* M'-type yttrium tantalate: LDA unit-cell volume (12 atoms) 140.9 Å³
* Ba2PtCu (P21/m): r2SCAN conventional cell volume 246.5 Å³, number of formula units Z 2, volume per atom 30.81 Å³
* tetragonal ordered TiIn<sub>0.5</sub>Al<sub>0.5</sub> (#123): r2SCAN conventional cell volume (4 atoms) 69.92 Å³, volume per atom 17.48 Å³
* hexagonal ZrPdSi (#187): PBEsol conventional cell volume 48.87 Å³, number of formula units Z 1
* trigonal BaBi<sub>2</sub>O<sub>6</sub> (#162): r2SCAN unit cell volume (Z = 1) 157.3 Å³
* triclinic Ba<sub>2</sub>Se<sub>3</sub> (#2): PET-OMAD-S (machine-learned potential) unit cell volume 165.8 Å³, number of atoms in the cell 5, volume per atom 33.16 Å³
* orthorhombic Sr<sub>2</sub>Pt<sub>5</sub>Au<sub>5</sub> (#47): r2SCAN cell volume V (12 atoms) 238.7 Å³, volume per atom 19.89 Å³
* rhombohedral In<sub>5</sub>N<sub>2</sub>P<sub>2</sub>Sb (#160): SevenNet-0 (machine-learned potential) unit cell volume (hexagonal axes) 700.0 Å³, number of formula units Z 3